{"compound": "tetragonal Zr2Nb2Rh", "space_group": "I4/mmm", "method": "DFT (r2SCAN)", "superconducting gap [meV]": 0.70, "gap spread [%]": 60, "London penetration depth [nm]": 55, "coherence length [nm]": 71, "Sommerfeld coefficient with phonon enhancement [mJ/(K² mol of formula units)]": 19, "states of both spins at Fermi level [per eV per atom]": 0.96}
{"compound": "LuSiO", "space_group": "R-3m", "method": "SevenNet-0 (machine-learned potential)", "formation energy [eV per atom]": -2.21}
{"compound": "Ba2Sr6IrPt", "space_group": "Fm-3m", "method": "DFT (r2SCAN)", "interband ε2 (0.5 eV)": 22, "interband ε2 (0.75 eV)": 33, "interband ε2 (1 eV)": 21, "interband ε2 (1.25 eV)": 14, "interband ε2 (1.5 eV)": 13, "interband ε2 (2 eV)": 12}
{"compound": "orthorhombic Rb4Ta5W10N20", "space_group": "Amm2", "method": "DFT (r2SCAN)", "bulk modulus [GPa]": 218}
{"compound": "orthorhombic SrCdGeSe4", "space_group": "Ama2", "method": "hybrid DFT (HSE06)", "calculated least direct gap [eV]": 2.34, "calculated band gap with spin-orbit coupling [eV]": 2.31, "experiment": "band gap 1.9 eV (orthorhombic)"}
{"compound": "GaTiSnCl6", "space_group": "C2", "method": "hybrid DFT (HSE06)", "sizes of the largest moments within atomic spheres (Ti) [μB]": 0.82}
{"compound": "rhombohedral IrCo2NiGa4", "space_group": "R-3m", "system": "(11-20) surface plane, 10.3 Å thick film", "method": "r²SCAN+rVV10", "density of states within about 0.2 eV of the Fermi level [states/eV per atom]": 0.357, "spin polarisation near the Fermi level [%]": -7.73, "largest spin moment on one atom [μB]": 1.505}
{"compound": "trigonal La2Pd3PtGa2", "space_group": "P3m1", "method": "DFT (r2SCAN)", "shear modulus [GPa]": 32.2, "Young's modulus [GPa]": 86.9, "Poisson ratio": 0.35, "density [g/cm³]": 9.38, "hydrostatic bulk modulus [GPa]": 93.4, "universal anisotropy index": 0.23}
{"compound": "tetragonal La4Pd3Bi8", "space_group": "P-4m2", "method": "r²SCAN+rVV10", "band centre from the Fermi level (filled shells, Bi 6s) [eV]": -10.75, "electrons per atom (filled shells, Bi 6p)": 3.3, "band centre from the Fermi level (filled shells, Bi 6p) [eV]": -2.34}
{"compound": "rhombohedral Na3Cr4F12", "space_group": "R-3", "method": "r²SCAN+U", "mean electron effective mass [electron masses]": 3.70}
{"compound": "orthorhombic Ir2Si", "space_group": "Pnma", "method": "PBEsol + SOC", "phonon energy below which half of the resistivity at 77 K lies [meV]": 13}
{"compound": "W2MoNiB3", "space_group": "Cmcm", "method": "DFT (r2SCAN)", "absorption of a small sphere in water (400 to 700 nm) [μm²/μm³]": 12, "absorption of a small sphere in water (700 to 1350 nm) [μm²/μm³]": 4.2}
{"compound": "monoclinic Sc4BiSbTe2", "space_group": "P2/m", "method": "r²SCAN+rVV10", "mean interband ε2 from 800 to 2500 nm": 5.8}
{"compound": "rhombohedral K2AuInI6", "space_group": "R3", "method": "r²SCAN+rVV10", "mean Bader charge (K) [e]": 0.85, "mean Bader charge (Au) [e]": -0.01, "mean Bader charge (In) [e]": 1.20, "mean Bader charge (I) [e]": -0.48}
{"compound": "orthorhombic Nb5B6", "space_group": "Cmmm", "method": "DFT (r2SCAN)", "calculated band gap [eV]": 0.00}
{"compound": "cubic Sr7La", "space_group": "Fm-3m", "method": "DFT (r2SCAN)", "volume [Å³ per atom]": 54.6}
{"compound": "monoclinic Sr6Sc2Al4O15", "space_group": "C2", "system": "Sc(Al) defect, 4c site (0.19, 0.04, 0.76)", "method": "r²SCAN with HSE06 band edges", "remark": "further charges may be stable", "transition level above valence band (0/-2) [eV]": 5.20, "transition level below conduction band (0/-2) [eV]": 0.58}
{"compound": "rhombohedral SrBaNBr", "space_group": "R-3m", "method": "DFT (PBEsol)", "lowest optical phonon at the zone centre (negative if imaginary) [cm⁻¹]": 35.12, "mean electronic relative permittivity": 5.441, "long-wavelength refractive index (mean over directions)": 2.333}
{"compound": "trigonal NiInC", "space_group": "P3", "method": "DFT (r2SCAN)", "formation energy [eV per atom]": -0.06}
{"compound": "orthorhombic Cs2HgSe2", "space_group": "Pbam", "system": "conduction electrons", "method": "r²SCAN + SOC", "highest power factor over relaxation time (300 K) [×10¹⁰ W/(m K² s)]": 6.3, "highest power factor over relaxation time (600 K) [×10¹⁰ W/(m K² s)]": 15, "highest power factor over relaxation time (900 K) [×10¹⁰ W/(m K² s)]": 23}
{"compound": "monoclinic V3WMo3", "space_group": "P21/m", "method": "DFT (r2SCAN)", "width of hyperbolic range [eV]": 0.00, "mean interband ε2 from 800 to 2500 nm": 48}
{"compound": "A-La2O3", "system": "V(La)-F(O) pair", "method": "hybrid DFT (HSE06)", "remark": "F_O–v_La can rearrange into a lower defect", "binding energy (positive if they attract) (Fermi level at mid-gap) [eV]": 0.62, "binding energy (positive if they attract) (Fermi level at the conduction band's bottom) [eV]": 0.19}
{"compound": "TiRu2Si", "space_group": "Fm-3m", "system": "+0.5% uniaxial strain along [110]", "method": "DFT (r2SCAN)", "energy relative to the unstrained cell [meV/atom]": 0.313, "uniaxial stress, positive in tension [GPa]": 1.786}
{"compound": "C9H15NO3", "space_group": "P21", "method": "r²SCAN+rVV10", "field gradient Vzz (N) [×10²¹ V/m²]": -7.76, "field gradient's asymmetry (N)": 0.18, "quadrupole coupling size (N) [MHz]": 3.84, "highest NQR line (N) [MHz]": 3.05}
{"compound": "cassiterite (SnO2)", "system": "Zn(Sn)-Al(Sn) pair", "method": "PBE0", "remark": "the host may rearrange around Al_Sn–Zn_Sn(-1)", "transition level above valence band (-1/-2) [eV]": 2.09}
{"compound": "Lu2Ge2O7", "space_group": "C2/m", "method": "DFT (r2SCAN)", "hole mass (at 29° from a) [m_e]": 2.2, "hole mass (at 29° from the normal to the ab plane) [m_e]": 5.1, "hole mass (along b) [m_e]": 11}
{"compound": "amorphous O66.67Hf33.33", "system": "Cu(i) defect, site average", "method": "hybrid DFT (HSE06)", "remark": "this method missed its lab check; a learned potential made the glass", "vertical level above valence band (charge 0 to +1) [eV]": 3.13, "vertical level below conduction band (charge 0 to +1) [eV]": 2.47, "vertical level above valence band (charge 0 to -1) [eV]": 5.31, "vertical level below conduction band (charge 0 to -1) [eV]": 0.30, "vertical level above valence band (charge -1 to 0) [eV]": 2.85, "vertical level below conduction band (charge -1 to 0) [eV]": 2.77}
{"compound": "Y3Ru2In", "space_group": "P4/mmm", "system": "+2% biaxial strain in the (110) plane, other dimensions held", "method": "hybrid DFT (HSE06)", "lowest optical phonon at the zone centre (negative if imaginary) [cm⁻¹]": 62.46}
{"compound": "cubic La8CoMn7O24", "space_group": "Pm-3m", "method": "hybrid DFT (HSE06)", "calculated gap of one spin [eV]": 3.91}
{"compound": "trigonal MgGeTeO6", "space_group": "P-31c", "system": "Al(Mg) defect, in equilibrium with the host's decomposition products", "method": "r²SCAN with HSE06 band edges", "remark": "further charges may be stable", "formation energy with Fermi level at valence band top (charge +1) [eV]": -0.99, "formation energy with Fermi level at valence band top (charge -1) [eV]": 8.09}
{"compound": "monoclinic Na2RhH2F8", "space_group": "C2/m", "method": "DFT (r2SCAN)", "formation energy [eV per atom]": -2.17}
{"compound": "TiMoGe", "space_group": "Pnma", "system": "+2% uniaxial strain along [010]", "method": "DFT (r2SCAN)", "density of states within about 0.4 eV of the Fermi level [states/eV per atom]": 0.490, "energy relative to the unstrained cell [meV/atom]": 2.975, "uniaxial stress, positive in tension [GPa]": 2.986}